Crystal & Symmetry & Method & Result \\
\hline
Tl2TiF6 & P-3m1 & r2SCAN+rVV10 & cell volume V 140.2 Å³; number of formula units Z 1 \\
tetragonal Cd$_{2}$SnMgO$_{4}$ & P4mm, No. 99 & r²SCAN & cell volume V (8 atoms) 115.1 Å³ \\
orthorhombic Sr$_{2}$Cu$_{2}$CrO$_{5}$ & Immm, No. 71 & PBE+U & cell volume V (Z = 2) 261.8 Å³; volume per atom 13.09 Å³ \\
tetragonal Sr$_{2}$NiAuN & P4/mmm, No. 123 & GGA-PBEsol & cell volume V (Z = 1) 100.7 Å³; volume per atom 20.15 Å³ \\
orthorhombic Ca$_{8}$Pt$_{2}$Au$_{3}$ & Cmmm, No. 65 & r²SCAN & cell volume V (Z = 2) 707.7 Å³ \\
CaFeN2 & P21/c & r²SCAN & cell volume V (Z = 4) 206.4 Å³; volume per atom 12.90 Å³ \\
Ge2TeS & P4/mmm & PET-MAD-S 1.6 (machine-learned potential) & cell volume V 94.38 Å³; number of formula units Z 1 \\
trigonal Pb$_{2}$Cd$_{2}$SSe$_{3}$ & P3m1, No. 156 & PET-OMAD-S (machine-learned potential) & cell volume V 253.5 Å³; number of atoms in the cell 8; volume per atom 31.69 Å³ \\
trigonal CH$_{2}$BPS & P3m1, No. 156 & r2SCAN+rVV10 & cell volume V (Z = 1) 71.58 Å³ \\
orthorhombic HfTaNbC$_{2}$ & Imm2, No. 44 & GGA-PBEsol & cell volume V 135.3 Å³; number of atoms in the cell 10 \\
cubic EuPd$_{3}$B & Pm$\bar{3}$m, No. 221 & r2SCAN+rVV10 & cell volume V (5 atoms) 80.45 Å³ \\
hexagonal MgZrAg & P6$_{3}$/mmc, No. 194 & LAK & cell volume V (Z = 2) 124.5 Å³ \\
orthorhombic lithium tantalate & Pnma, No. 62 & GGA-PBEsol & cell volume V (Z = 4) 201.9 Å³ \\
hexagonal lead bromide & P6$_{3}$/m, No. 176 & r²SCAN & cell volume V 594.2 Å³; number of atoms in the cell 18; volume per atom 33.01 Å³ \\
MgCN2 & Cmcm & r2SCAN+rVV10 & cell volume V (112 atoms) 1322 Å³ \\
Ga3AlAs3N & Pmm2 & HSE & cell volume V 153.3 Å³; number of formula units Z 1 \\
orthorhombic Sr$_{2}$PdPtGe$_{6}$ & Amm2, No. 38 & r²SCAN & cell volume V 413.1 Å³; number of formula units Z 2 \\
Pt5AgP2 & Immm & r²SCAN & cell volume V 254.2 Å³; number of formula units Z 2 \\
hexagonal HfWNi$_{6}$ & P6$_{3}$/mmc, No. 194 & r²SCAN & cell volume V 193.4 Å³; number of atoms in the cell 16 \\
rhombohedral CsLaSeTe & R3m, No. 160 & LC-ωPBE & cell volume V (hexagonal axes) 466.5 Å³; number of formula units Z 3 \\
monoclinic ZnBe$_{4}$O$_{5}$ & P2$_{1}$, No. 4 & r²SCAN & cell volume V (Z = 2) 154.0 Å³ \\
RbLiBa2Hg2Se2S2F2 & C2/m & r2SCAN+rVV10 & cell volume V 1168 Å³; number of atoms in the cell 48; volume per atom 24.33 Å³ \\
tetragonal Hf$_{2}$InGa & P4/mmm, No. 123 & r2SCAN-L & cell volume V (4 atoms) 78.99 Å³ \\
monoclinic Cu₄Cd₂Ge₂SeSTe₆ & Cm & r²SCAN & cell volume V 854.9 Å³; number of formula units Z 2 \\
AlB2-type holmium diboride & - & MACE-MPA-0 (a learned potential that was trained on PBE), at its own relaxed structure and not DFT's & cell volume V (Z = 1) 35.07 Å³ \\
hexagonal Zr$_{4}$Zn$_{3}$ & P6/mmm, No. 191 & r²SCAN & cell volume V (7 atoms) 131.9 Å³; volume per atom 18.84 Å³ \\
orthorhombic Na$_{2}$CdCl$_{4}$ & Pbam, No. 55 & GGA-PBEsol & cell volume V 323.8 Å³; number of atoms in the cell 14 \\
MnNi2Al3 & P4/mmm & r²SCAN & cell volume V (6 atoms) 74.64 Å³ \\
trigonal CrNiSi$_{2}$ & P$\bar{3}$m1, No. 164 & r²SCAN & cell volume V 47.40 Å³; number of atoms in the cell 4 \\
hexagonal ScRhGe & P$\bar{6}$2m, No. 189 & HSE & cell volume V (Z = 3) 146.7 Å³ \\
monoclinic RhV$_{2}$S$_{6}$ & C2/m, No. 12 & r2SCAN+rVV10 & cell volume V (18 atoms) 310.5 Å³ \\
triclinic YSc$_{22}$MoSe$_{24}$S$_{24}$ & P1, No. 1 & r²SCAN & cell volume V (72 atoms) 1554 Å³; volume per atom 21.59 Å³ \\